diamond cubic Si, substitutional P complexed with the Si self-interstitial (P_Si–Si_i) by HSE06 (remark: P_Si–Si_i(0) has rearranged away from the named sites) → net spin moment (charge 0) 1 μB
β-Si3N4, substitutional O on the N site (O_N) by HSE06 → net spin moment (charge +1) 0 μB
wurtzite GaN (space group P63mc), As on N's site next to a vacancy of Ga by HSE06 (remark: As_N–v_Ga(0) can rearrange into a lower defect; As_N–v_Ga can rearrange into a lower defect) → net spin moment (charge 0) 1 μB
zinc-blende GaSb, substitutional Be on the Ga site complexed with substitutional Be on the Ga site (Be_Ga–Be_Ga) by HSE06 → net spin moment (charge -2) 0 μB